First-principles data

r2SCAN gives monoclinic calcium metavanadate (CaV2O6) [C2/c] (T/K = 300) an isochoric heat capacity per unit volume of 1.89 MJ/(m³ K).
r2SCAN+rVV10 gives Pd3Sn(100) on MgF2(100) (remark: this method failed a lab check: work of separation) a W_sep of 0.44 J/m^2.
r2SCAN+rVV10 gives hexagonal NbN(10-10) on GaP(110) (remark: this method failed a lab check: work of separation) a W_sep of 0.762 J/m^2.
r2SCAN with HSE06 band edges predicts that Ga incorporated on the Be sublattice (Ga_{Be}) in bromellite (beryllium oxide) has a (+/-) transition level above the valence band of 7.07 eV, a (+/-) transition level below the conduction band of 2.50 eV, a (-/3-) transition level above the valence band of 8.83 eV and a (-/3-) transition level below the conduction band of 0.75 eV.
r2SCAN gives TaVMn2Sb2 [P-4m2] a volume of 18.6 Å3/atom.
PBEsol gives tetragonal Pd5GeP [P4/mmm] a density of states within about 0.2 eV of the Fermi energy of 0.429 states/eV per atom, an isotropic shear modulus μ (Hill approximation) of 53.91 GPa, an aggregate Young's modulus Y (VRH) of 147.7 GPa, an elastic stiffness constant C11 of 250.4 GPa, an elastic stiffness constant C12 of 190.0 GPa and an elastic stiffness constant C13 of 141.1 GPa.
r2SCAN+rVV10 gives Pnma NiSi(001) on Fm-3m BaSe(100) a shortest distance across the interface of 2.44 Å and a dipole-induced potential shift at the interface of 2.05 eV.
r2SCAN gives rhombohedral LiBiSe2 [R-3m] a 6s orbital population per Bi atom (occupied states) of 2.0, a band center ε_6s − E_VBM of occupied Bi states of -10.17 eV, a 6p orbital population per Bi atom (occupied states) of 2.3, a 4p orbital population per Se atom (occupied states) of 4.8 and a band center ε_4p − E_VBM of occupied Se states of -2.14 eV.
rVV10 gives a 2D form of rhombohedral GeRhTe3 [R-3] (3-layer) a cleavage energy Ecl of 0.45 J/m^2.
PET-OMat-S (machine-learned potential) gives orthorhombic Sc2Al3N5 [Imm2] a frequency of the lowest Γ-point optical mode (negative values denote imaginary frequencies) of 154.8 cm-1.
PBEsol predicts that a neutral Ge-on-Sn antisite (Ge_{Sn}) in tetragonal Sn2Ge3 [I41] (in the tin-rich limit, using a cell of 30 atoms) has a formation energy of -0.05 eV.
r2SCAN gives monoclinic K2FePu3O12 [C2/m] a magnetization of 0.38 T.
r2SCAN+rVV10 predicts that tetragonal Ba2CaO2I2 [I4/mmm] has a NN Ca–O separation of 2.28 Å, a NN Ba–O separation of 2.84 Å and a NN Ca–I separation of 3.24 Å.
r2SCAN predicts that monoclinic Ca2MgPt2Ga3 [Cm] has a magnesium electric field gradient (Vzz) of 1.76 ×10²¹ V/m², an EFG asymmetry (Mg) of 0.44, a size of the Mg NMR quadrupolar coupling CQ of 8.46 MHz and a highest nuclear quadrupole resonance frequency of magnesium of 2.45 MHz.
r2SCAN+rVV10 gives melt-quenched amorphous Ti–Ta–Te–O (7.4 at.% Ti, 7.1 at.% Ta, 17.7 at.% Te and 67.8 at.% O) (remark: a learned potential made the glass) a clamped-ion relative permittivity of 4.71 and a static dielectric constant (electronic + ionic) of 23.8.
r2SCAN gives tetragonal BaAgIn2Pb [I4mm] a real part of the dielectric function at 633 nm of -5.3 and an imaginary dielectric function ε2(633 nm) of 23.
r2SCAN predicts that Tb3Ru2Ge3 [Cmcm] has an electronic DOS at the Fermi energy of 0.40 per eV per atom.
PBEsol predicts that tetragonal CoRhPt4Al6 [I4/mmm] has a frequency of the lowest Γ-point optical mode (negative values denote imaginary frequencies) of 35.35 cm-1.
r2SCAN gives Nb6O [C2/m] a shear modulus G of 64.7 GPa, an elastic modulus (E) of 175 GPa, a Poisson's ratio of 0.35, a volumetric mass density of 8.28 g/cm^3, a bulk modulus of 198 GPa and a universal anisotropy index (5G_V/GR + KV/KR − 6) of 0.55.
r2SCAN gives HfTi2Ru3 [P4/mmm] a shear modulus G of 111 GPa, an elastic modulus (E) of 285 GPa, a Poisson's ratio of 0.29, a volumetric mass density of 10.5 g/cm^3, a bulk modulus of 221 GPa and a universal anisotropy index (5G_V/GR + KV/KR − 6) of 0.42.
r2SCAN+rVV10 with HSE06 band edges predicts that N incorporated on the Se sublattice (N_{Se}) in rhombohedral CdInPSe [R3m] has a (0/-) acceptor level above the valence band of 0.05 eV and a (0/-) acceptor level below the conduction band of 1.31 eV.
r2SCAN predicts that orthorhombic FePd2Pt3 [Cmmm] has an enthalpy of formation of -0.21 eV per atom.
PBEsol+U predicts that trigonal Mg2VO3 [P-3m1] has a clamped-ion dielectric permittivity ε(∞) of 4.18, a phonon contribution to the static permittivity of 5.92, an index of refraction of 2.04, a birefringence Δn of 0.146, an optical reflectivity at photon energies below Eg of 0.118 and an αe of 7.02 Å³ per formula unit.
r2SCAN gives MnFePd3Ni3 [Pmmm] a net spin moment of 1.29 μB/atom.
r2SCAN gives the (1 0 0) surface plane of tetragonal vanadium dioxide (VO2) [I4/m] (film 5.0 angstroms in thickness) an E_surf of 0.55 J/m^2.
HSE06 predicts that monoclinic C9H12N4O [P21] has a computed energy gap of 4.53 eV.
r2SCAN predicts that Sr2Pb3O8 [C2/m] has a ΔE_hull of 0.0 meV atom⁻¹, a cohesive energy (E_coh) of 4.39 eV per atom, a volumetric mass density of 7.20 g/cm^3 and a ΔHf (incl. SOC) of -1.660 eV per atom.
r2SCAN predicts that trigonal CaPtTeO6 [P312] has an average LO phonon energy of 58 meV.
r2SCAN gives the (10-12) surface plane of trigonal TbAl2Ge2 [P-3m1] an E_surf of 0.74 J/m^2.
r2SCAN+rVV10 gives monoclinic W4S5Se3 [Pm] a frequency of the lowest Γ-point optical mode (negative values denote imaginary frequencies) of 22.04 cm-1.
r2SCAN+rVV10 predicts that tetragonal CdMnAl4Se8 [P-4] has a 4d orbital population per Cd atom (occupied states) of 10, a band center ε_4d − E_VBM of occupied Cd states of -7.87 eV, a 3d orbital population per Mn atom (occupied states) of 5.3, a band center ε_3d − E_VBM of occupied Mn states of -2.46 eV, a 3p orbital population per Al atom (occupied states) of 1.7 and a 4p orbital population per Se atom (occupied states) of 4.7.
r2SCAN predicts that tetragonal La4RuAg3 [P4/mmm] has a net spin moment of 0.00 μB/atom.